Computed values

1. TaN in P6_3/mmc: optB86b-vdW conventional cell volume 42.59 Å³, number of atoms in the cell 4, volume per atom 10.65 Å³
2. Ag2SiTe3 in Imm2: r2SCAN+rVV10 conventional cell volume (12 atoms) 359.3 Å³, volume per atom 29.94 Å³
3. LiAgB2Se4 in I-4: revTPSS conventional cell volume (16 atoms) 292.4 Å³
4. Y3Zn2In in P4/mmm: r2SCAN+SOC conventional cell volume 143.4 Å³, number of formula units Z 1
5. SnGe in P-6m2: DFT (PBEsol) conventional cell volume 228.5 Å³, number of formula units Z 4
6. TiAl3-type NbGa3: DFT (r2SCAN) conventional cell volume 125.3 Å³, number of formula units Z 2
7. Ir2RhTe3S6 in C2/m: DFT (r2SCAN) conventional cell volume (Z = 2) 513.5 Å³
8. MnRuAs4 in P2/m: DFT (PBEsol) conventional cell volume 96.01 Å³, number of formula units Z 1
9. NbOS in Cmmm: PET-OMAD-S (machine-learned potential) conventional cell volume 182.2 Å³, number of atoms in the cell 12
10. Ga3BN2P2 in P3m1: SevenNet-l3i5 (machine-learned potential) conventional cell volume 108.9 Å³, number of formula units Z 1, volume per atom 13.61 Å³
11. La2ScAlO6 in P4/mmm: DFT (r2SCAN) conventional cell volume (10 atoms) 121.1 Å³
12. TiTaNb4Sn2 in P-4m2: DFT (r2SCAN) conventional cell volume (8 atoms) 148.2 Å³
13. Pb7Ni8GeI8O48 in P1: hybrid DFT (HSE06) conventional cell volume (72 atoms) 980.6 Å³
14. KBaH3 in Pm-3m: vdW-DF-cx conventional cell volume (5 atoms) 102.2 Å³
15. Y2Zr2O2N2I3F in P-3m1: r2SCAN+rVV10 conventional cell volume (Z = 2) 470.4 Å³
16. Au2GeSe2Te in Imm2: DFT (PBEsol) conventional cell volume 316.5 Å³, number of formula units Z 2